We ran r²SCAN+rVV10 on Si2TeS3 (P21) and found that its volume of the conventional unit cell is 314.0 Å³ and its number of atoms in the cell is 12.
When CaFeCrO4 (Imma, no. 74) is calculated with DFT-PBE, the unit cell volume is 329.6 Å³ and the number of atoms in the cell is 28.
We ran EAM (force field) on CoCu2 (P21/m) (remark: not the ground state) and found that its volume of the conventional unit cell is 69.48 Å³ and its number of atoms in the cell is 6.
When ZB GaAs is calculated with PET-OMAD-S+D3(BJ) (machine-learned potential), the cell volume V (Z = 4) is 176.0 Å³.
We ran AM05 on Ag3SbTe4 (I-42m, no. 121) and found that its volume of the conventional unit cell is 519.2 Å³ and its number of formula units Z is 2.
We ran DFT-r2SCAN on Ba2Pd4ZnGe3 (P-4m2, no. 115) and found that its unit cell volume is 210.0 Å³, its number of atoms in the cell is 10 and its volume per atom is 21.00 Å³.
We ran DFT-PBEsol on YSc3InN5 (Imm2) and found that its cell volume is 242.2 Å³ and its number of atoms in the cell is 20.
When Al (Pm-3n) is calculated with DFT-PBEsol, the cell volume V is 132.9 Å³, the number of atoms in the cell is 8 and the volume per atom is 16.61 Å³.
We ran DFT-PBEsol on Sm3IrIn5 (P-62m, no. 189) and found that its cell volume V (9 atoms) is 216.5 Å³.
When Mg2AuIn (F-43m, no. 216) is calculated with DFT-r2SCAN, the conventional cell volume (16 atoms) is 311.5 Å³.
When Cs2InFeF6 (Fm-3m, no. 225) is calculated with PBE+U, the unit cell volume is 807.2 Å³ and the number of atoms in the cell is 40.
We ran DFT-r2SCAN on MgBeO2 (Pna21) and found that its conventional cell volume is 144.5 Å³, its number of atoms in the cell is 16 and its volume per atom is 9.030 Å³.
When ZnSiO3 (C2/m) is calculated with DFT-PBE, the unit cell volume is 196.8 Å³ and the number of atoms in the cell is 20.
When SrPbO3 (P3m1, no. 156) is calculated with MACE-MPA-0 (machine-learned potential), the conventional cell volume is 77.81 Å³ and the number of atoms in the cell is 5.
When AuCNS (R3m) is calculated with DFT-PBEsol, the conventional cell volume (hexagonal axes, Z = 3) is 247.7 Å³.
We ran MACE-MPA-0 (machine-learned potential) on CrTi2HfN4 (Pmmm, no. 47) and found that its unit cell volume (8 atoms) is 78.70 Å³ and its volume per atom is 9.838 Å³.